First-principles data

Within PBEsol, RbNiO6I in P312, No. 149 (remark: without LO-TO splitting) is found to have a top zone-centre optical mode of 681 cm-1.
ordered Hg0.75Cd0.25F2 in Pm-3m, No. 221 was studied in HSE06, where its calculated band gap E_g equals 3.3 eV.
TiTa5Nb2 in I4/mmm, No. 139 was studied in r²SCAN, where its bandwidth of hyperbolic dispersion equals 0.00 eV and its interband ε_2 averaged over 800–2500 nm equals 21.
Within PBEsol, LiRhS2 in P-3m1 is found to have a conduction-band effective mass of 0.60 m_0.
Within r²SCAN+rVV10, BaNiBiAs in P4/nmm, No. 129 is found to have an average Bader volume per Ba atom of 28.2 Å3, an average Bader volume per Ni atom of 14.1 Å3, an average Bader volume per Bi atom of 37.5 Å3 and an average Bader volume per As atom of 26.8 Å3.
Within r²SCAN, BaSrW2O8 in I-4m2, No. 119 is found to have an average net Bader charge per Ba atom of 1.67 e, an average net Bader charge per Sr atom of 1.71 e, an average net Bader charge per W atom of 2.92 e and an average net Bader charge per O atom of -1.15 e.
Mg2SeBr2 in R-3m, No. 166 was studied in r²SCAN+rVV10, where its E_hull equals 2 meV atom⁻¹, its cohesive energy E_c equals 3.47 eV atom⁻¹ and its mass per unit volume equals 3.97 g/cc.
Rb2TaCl6 in Fm-3m, No. 225 was studied in MACE-MPA-0 (machine-learned potential) (remark: without LO-TO splitting), where its top zone-centre optical mode equals 306 cm-1.
Within r²SCAN+rVV10, NaTlAgCl3 in P21/m, No. 11 is found to have a heat of formation of -1.3 eV atom⁻¹.
Rh2TaIn in P4/mmm, No. 123 was studied in r²SCAN, where its electric field gradient V_zz at Rh equals 1.49 ×10²¹ V/m², its EFG asymmetry (Rh) equals 0.00, its electric field gradient V_zz at Ta equals 4.04 ×10²¹ V/m², its EFG asymmetry (Ta) equals 0.00, its magnitude of C_Q(Ta) equals 310 MHz and its highest NQR transition frequency for Ta equals 66.4 MHz.
Within r²SCAN, CaLaSi3 in Cmcm is found to have a volume-specific absorption cross-section σ_abs/V of a small sphere in H₂O (400–700 nm) of 16 μm²/μm³ and a volume-specific absorption cross-section σ_abs/V of a small sphere in H₂O (700–1350 nm) of 7.0 μm²/μm³.
Within r²SCAN, the Ru2Si/Si(001) metal-semiconductor junction, with interfacial Ge is found to have a specific interface energy γ_i of -0.13 J/m².
a Ta2Se3(10-1)/Nb4AlC3(0001) stack was studied in r²SCAN+rVV10, where its interface separation energy equals 2.03 J/m², its closest atomic contact across the interface equals 2.58 Å and its work function of Ta2Se3 minus that of Nb4AlC3 equals 0.00783 eV.
Within r²SCAN+rVV10 and r²SCAN, NH4BAsO4F in Cc (remark: signs depend on the cell's orientation) is found to have a piezoelectric stress coefficient e31 of -0.09 C m⁻², a piezoelectric stress coefficient e32 of -0.02 C m⁻², a piezoelectric stress coefficient e33 of -0.18 C m⁻² and a piezoelectric stress coefficient e35 of -0.04 C m⁻².
Within r²SCAN, ZrTiIr in Pnma is found to have a wavelength of the reflectance dip of 450 nm and a reflectivity at the dip wavelength of 45 %.
Within PBEsol, CaLiSeF in P4/nmm, No. 129 is found to have an incompressibility of 55 GPa.
Within r²SCAN, Zn6S2Te3Se in P1, No. 1 is found to have a conduction-band effective mass of 0.14 m_0.
Ni2PtGa in P4/mmm, No. 123 was studied in r²SCAN, where its shear modulus of elasticity equals 91 GPa and its elastic modulus equals 239 GPa.
Ra2ScPuO6 in Fm-3m, No. 225 was studied in r²SCAN shifted to the HSE06 gap, where its direct absorption edge (α = 10 μm⁻¹) equals 4.00 eV, its direct absorption coefficient at 589 nm equals 0.00 per μm and its limiting efficiency of a 0.5-micrometre-thick solar cell based on the direct absorption spectrum equals 2.9 %.
Ir4Zn3Ga in Im-3m, No. 229 was studied in r²SCAN, where its net spin moment equals 0.0 μB per atom.
Within r²SCAN, NiTi3S6 in R-3 is found to have a net spin moment of 0.0 μB per atom.
Within r²SCAN, CoNiPd2As2 in Ibam, No. 72 is found to have a g(E_F) of 0.41 per eV per atom.
TaPd2Ni in I4/mmm was studied in HSE06, where its calculated band gap E_g equals 0.0 eV.
Within r²SCAN, Cs3TeO4F in P-43m, No. 215 (+3% biaxial strain in the (111) plane, other dimensions held) is found to have an average nearest-neighbor distance of 2.392 Å and a longest F bond length in the first coordination shell of 3.207 Å.
Within r²SCAN+rVV10 with HSE06 band edges, ScB12(110)/InGaAs2(100) [zincblende (110)] (remark: this method failed a lab check: a barrier's change between two metals on one substrate) is found to have a Schottky barrier height for electrons of -0.14 eV and a Schottky barrier height for holes of 0.70 eV.
Within r²SCAN, EuCuP in P63/mmc, No. 194 is found to have an rms atomic displacement of europium per Cartesian direction at 0 K of 0.036 Å, an rms atomic displacement of copper per Cartesian direction at 0 K of 0.044 Å and an rms atomic displacement of phosphorus per Cartesian direction at 0 K of 0.050 Å.
Within r²SCAN, MnNi2Rh in I-4m2 is found to have an absorptive part of the interband relative permittivity at 0.5 eV of 158, an absorptive part of the interband relative permittivity at 0.75 eV of 74, an absorptive part of the interband relative permittivity at 1 eV of 45, an absorptive part of the interband relative permittivity at 1.25 eV of 38, an absorptive part of the interband relative permittivity at 1.5 eV of 32 and an absorptive part of the interband relative permittivity at 2 eV of 33.
Sc2Zn6Ge3 in P-62m was studied in r²SCAN, where its reflectance at a wavelength of 450 nm equals 57 %, its reflectance at a wavelength of 550 nm equals 62 %, its reflectance at a wavelength of 633 nm equals 62 % and its reflectance at a wavelength of 650 nm equals 62 %.
V3Al in P4/mmm, No. 123 was studied in r²SCAN, where its D(E) averaged from about 0.2 eV below to about 0.2 eV above E_F equals 0.700 states/eV per atom and its mean Fermi velocity ⟨v_F⟩ equals 3.012 10⁵ m/s.
Sr2Pd4SnAs3 in P-4m2, No. 115 was studied in r²SCAN, where its incompressibility equals 91 GPa.
Sr5Ni2Sb in I4/mcm, No. 140 was studied in r²SCAN, where its average net Bader charge per Sr atom equals 1.16 e, its average net Bader charge per Ni atom equals -1.77 e and its average net Bader charge per Sb atom equals -2.23 e.
NbAuAl2 in P4/mmm, No. 123 was studied in r²SCAN, where its heat of formation equals -0.5 eV atom⁻¹.